r2SCAN+D3(BJ) gives ZnMg2As2 (space group I4/mmm) a cell volume V of 226.3 Å³, a number of atoms in the cell of 10 and a volume per atom of 22.63 Å³.